Calculated properties

magnesium nickel antimonide (Mg₂Ni₃Sb) in R3̄m
functional: r²SCAN
plasma frequency: 4.69 eV
rms Fermi velocity: 4.83 ×10⁵ m/s
resistivity times mean free path: 12.0 ×10⁻¹⁶ Ω m²
lowest plasma frequency: 3.36 eV
highest plasma frequency: 6.59 eV
resistivity times mean free path along best axis: 6.71 ×10⁻¹⁶ Ω m²

Ca₃La₂Mg₄ intermetallic in P3̄m1
functional: r²SCAN
plasma frequency: 2.35 eV
rms Fermi velocity: 2.74 ×10⁵ m/s
resistivity times mean free path: 26.6 ×10⁻¹⁶ Ω m²
lowest plasma frequency: 2.27 eV
highest plasma frequency: 2.50 eV
resistivity times mean free path along best axis: 23.7 ×10⁻¹⁶ Ω m²

Y3Ge4 in Cmcm
functional: r²SCAN
plasma frequency: 3.03 eV
rms Fermi velocity: 5.37 ×10⁵ m/s
resistivity times mean free path: 29.9 ×10⁻¹⁶ Ω m²
lowest plasma frequency: 2.59 eV
highest plasma frequency: 3.32 eV
resistivity times mean free path along best axis: 25.3 ×10⁻¹⁶ Ω m²

manganese cobalt boride (MnCoB) in Pmma
functional: r²SCAN
plasma frequency: 3.30 eV
rms Fermi velocity: 3.42 ×10⁵ m/s
resistivity times mean free path: 16.4 ×10⁻¹⁶ Ω m²
lowest plasma frequency: 2.89 eV
highest plasma frequency: 3.97 eV
resistivity times mean free path along best axis: 11.0 ×10⁻¹⁶ Ω m²

Y2PdGa6 in Fm-3m
functional: r²SCAN
plasma frequency: 4.18 eV
rms Fermi velocity: 7.12 ×10⁵ m/s
resistivity times mean free path: 21.2 ×10⁻¹⁶ Ω m²

lead iron iridium oxide (Pb₂FeIrO₈) in Cmmm
functional: r²SCAN
plasma frequency: 0.41 eV
rms Fermi velocity: 1.19 ×10⁵ m/s
resistivity times mean free path: 384 ×10⁻¹⁶ Ω m²
lowest plasma frequency: 0.29 eV
highest plasma frequency: 0.51 eV
resistivity times mean free path along best axis: 250 ×10⁻¹⁶ Ω m²

Zn11AlSn in C2/m
functional: r²SCAN
plasma frequency: 6.63 eV
rms Fermi velocity: 9.72 ×10⁵ m/s
resistivity times mean free path: 11.8 ×10⁻¹⁶ Ω m²
lowest plasma frequency: 6.12 eV
highest plasma frequency: 7.27 eV
resistivity times mean free path along best axis: 10.3 ×10⁻¹⁶ Ω m²

titanium rhodium hydride (Ti₂Rh₆H) in Fm3̄m
functional: r²SCAN
plasma frequency: 5.66 eV
rms Fermi velocity: 5.55 ×10⁵ m/s
resistivity times mean free path: 8.98 ×10⁻¹⁶ Ω m²